* Ti₂NbSn (P4/mmm, no. 123): r2SCAN+D3(BJ)-ATM formation energy -0.33 eV per atom
* Mg2HgZn2Se5 (I-4m2), (100) surface, ending in Mg2HgZn2Se5 over Mg2HgZn2Se5: r2SCAN+rVV10 calculated gap at face 1.41 eV
* BaSn₂VF₈ (P-1, no. 2): r2SCAN+U shifted to the HSE06 gap refractive index at long wavelengths 1.77, electronic permittivity 3.14, refractive index at 589 nm 1.87, birefringence at long wavelengths 0.294, birefringence at 589 nm 0.409, onset of direct absorption at 1 per μm 2.28 eV
* Mn3Pd5 (Cmmm), dilute Al solute: r²SCAN (remark: it replaces Mn; with a chemical potential of -0.88 eV for the replaced atom) heat of solution from its element -2.04 eV
* BaZn₂Si₂O₇ (Cmcm, no. 63), XPS Zn 2p signal, reference: zinc, in space group 194: r²SCAN binding energy from the valence band top 1019.75 eV, binding energy shift -2.05 eV, initial state part of the shift -4.63 eV, screening part of the shift 2.58 eV
* Ba₂SeF₂ (Fddd, no. 70): r2SCAN+rVV10 elastic constant (C11) 68.0 GPa, elastic constant (C12) 42.5 GPa, elastic constant (C13) 26.2 GPa, elastic constant (C22) 61.2 GPa, elastic constant (C23) 35.2 GPa, elastic constant (C33) 116 GPa
* CuAsS₂ (Pnma, no. 62), holes in the valence band: r2SCAN+SOC (remark: The undoped crystal's own electrons and holes change the coefficient by 10 μV/K or more up to 10¹⁹ per cm³ at 600 K and up to 10²⁰ at 900 K, and the second set's often at heavier doping and lower temperature too. Those values, of which some even have their sign reversed, hang on the gap, and on giving electrons and holes the same relaxation time. r2SCAN usually makes a gap too narrow) highest power factor over relaxation time (300 K) 6.9 ×10¹⁰ W/(m K² s), highest power factor over relaxation time (600 K) 25 ×10¹⁰ W/(m K² s), highest power factor over relaxation time (900 K) 44 ×10¹⁰ W/(m K² s)
* Ni₂PtMn (P4/mmm, no. 123): SOGGA lowest optical phonon at the zone centre (negative if imaginary) 167.3 cm⁻¹
* BaPd₂InSb (P4/nmm, no. 129): r2SCAN+rVV10 colour CIELAB (L*) 80, colour CIELAB (a*) 0.00, colour CIELAB (b*) 15, colour CIELAB (C*) 15
* Y2MnPt3Si4 (P-4m2): r²SCAN elastic constant (C11) 220 GPa, elastic constant (C12) 85.8 GPa, elastic constant (C13) 125 GPa, elastic constant (C33) 217 GPa, elastic constant (C44) 73.5 GPa, elastic constant (C66) 63.1 GPa
* CsRb₂LaF₆ (C2/m, no. 12): GGA-PBEsol volume 23.9 Å³ per atom
* Mg₂In₂Se₅ (P-3m1, no. 164), Se vacancy (VSe), 1a site at (0, 0, 0): HSE (remark: further charges may be stable) transition level above valence band (+2/+1) 1.39 eV, transition level below conduction band (+2/+1) 0.06 eV, transition level above valence band (+1/0) 1.43 eV, transition level below conduction band (+1/0) 0.01 eV